DFT results

| crystal | symmetry | method | result |
|---|---|---|---|
| lutetium iron hafnium oxide (LuFe2HfO6) | P21 | r2SCAN+U | unit cell volume (Z = 2) 225.4 Å³ |
| strontium lanthanum chromium arsenide (SrLaCr2As4) | P21/m | DFT (PBE) | unit cell volume 353.1 Å³; number of atoms in the cell 16; volume per atom 22.07 Å³ |
| scandium gold germanide (ScAuGe) | P63mc | DFT (PBEsol) | unit cell volume (Z = 2) 109.2 Å³ |
| yttrium gold oxide (YAuO2) | R-3m | HSEsol | unit cell volume (hexagonal axes) 192.2 Å³; number of atoms in the cell 12 |
| sodium lutetium oxide (NaLuO2) | R-3m | DFT (r2SCAN) | unit cell volume (hexagonal axes, 12 atoms) 156.6 Å³ |
| niobium nitride (Nb3N2) | Immm | DFT (r2SCAN) | unit cell volume (Z = 2) 123.7 Å³ |
| C2HfSi | P3m1 | DFT (PBE) | unit cell volume (Z = 1) 53.54 Å³; volume per atom 13.39 Å³ |
| O12TeW3 | R-3 | MACE-MPA-0 (machine-learned potential) | unit cell volume (hexagonal axes, 48 atoms) 637.5 Å³; volume per atom 13.28 Å³ |
| In3Sn intermetallic | I4/mmm | DFT (PBEsol) | unit cell volume 206.9 Å³; number of formula units Z 2 |
| lanthanum zinc arsenide (La3Zn2As6) | C2/m | DFT (r2SCAN) | unit cell volume 1027 Å³; number of formula units Z 4 |
| nickel zinc arsenide (Ni9ZnAs2) | P4/mmm | SevenNet-0 (machine-learned potential) | unit cell volume (12 atoms) 137.1 Å³; volume per atom 11.42 Å³ |
| H8N2S2Sn4 | C2/c | r2SCAN+rVV10 | unit cell volume (Z = 4) 1045 Å³ |
| LiAl2 | Fm-3m | HSEsol | unit cell volume (Z = 4) 205.9 Å³ |
| Al2SiTe | I-42d | DFT (PBEsol) | unit cell volume (Z = 4) 418.8 Å³ |
| thorium cobalt boride (ThCo4B) | P6/mmm | DFT (r2SCAN) | unit cell volume (Z = 2) 151.9 Å³ |
| barium calcium oxide (Ba3CaO4) | Cmmm | PBEsol+D3 | unit cell volume (16 atoms) 301.1 Å³ |
| CoNi3 intermetallic | P63/mmc | DFT (PBEsol) | unit cell volume 83.28 Å³; number of atoms in the cell 8 |
| ZnSnN2 | R3m | DFT (PBEsol) | unit cell volume (hexagonal axes, 12 atoms) 162.0 Å³ |
| Ag6CSe | P-6m2 | DFT (PBE) | unit cell volume 146.6 Å³; number of formula units Z 1; volume per atom 18.32 Å³ |
| Ca2Cl14O4U3 | P-1 | r2SCAN+rVV10 | unit cell volume 598.7 Å³; number of formula units Z 1 |
| PtPdF8 | C2 | DFT (PBE) | unit cell volume (20 atoms) 273.0 Å³; volume per atom 13.65 Å³ |
| magnesium arsenide (MgAs2) | I4122 | r2SCAN+rVV10 | unit cell volume (12 atoms) 286.3 Å³ |
| C24H16F4I2N2 | P-1 | PET-OMat-S+D3(BJ) (machine-learned potential) | unit cell volume 550.6 Å³; number of atoms in the cell 48 |
| sodium vanadium oxide (NaV3O7) | C2 | r2SCAN+U | unit cell volume (22 atoms) 278.1 Å³ |
| vysotskite (PdS) | P42/m | r2SCAN+rVV10 | unit cell volume (16 atoms) 274.9 Å³; volume per atom 17.18 Å³ |
| C6H2B2Cl2O4 | P-1 | rVV10 | unit cell volume (16 atoms) 202.3 Å³; volume per atom 12.65 Å³ |
| hafnium titanium germanide (HfTiGe2) | P21/m | DFT (PBE) | unit cell volume 140.3 Å³; number of formula units Z 2 |
| MgCu2Zn4 intermetallic | R-3m | r2SCAN+D3(BJ)-ATM | unit cell volume (hexagonal axes, Z = 3) 285.5 Å³ |
| PdCl3 (palladium(III) chloride) | C2 | r2SCAN+rVV10 | unit cell volume 368.5 Å³; number of atoms in the cell 16 |
| Mg5Pd4Sn | P4/mmm | DFT (r2SCAN) | unit cell volume 172.9 Å³; number of atoms in the cell 10 |
| silver magnesium tin selenide (Ag2MgSnSe4) | P-42m | DFT (r2SCAN) | unit cell volume (Z = 1) 219.0 Å³ |
| PbSe (lead monoselenide) | Cmcm | PET-OMAD-S (machine-learned potential) | unit cell volume 230.6 Å³; number of atoms in the cell 8 |